Computed values

According to DFT-r2SCAN, thulium osmium boride (Tm2OsB6) (Pbam, orthorhombic) has an ε′(633 nm) of 15 and an imaginary relative permittivity (2nk) at 633 nm of 13.
At the DFT-r2SCAN level, zirconium nickel germanide (Zr3Ni2Ge4) (C2/m, monoclinic) shows an ε′(633 nm) of 3.6 and an imaginary relative permittivity (2nk) at 633 nm of 21.
At the DFT-r2SCAN level, magnesium germanide (MgGe2) (R-3m, rhombohedral) shows an ε′(633 nm) of 16 and an imaginary relative permittivity (2nk) at 633 nm of 13.
According to DFT-r2SCAN, Ag5Ga4Sn intermetallic (C2/m, monoclinic) has an ε′(633 nm) of -32 and an imaginary relative permittivity (2nk) at 633 nm of 19.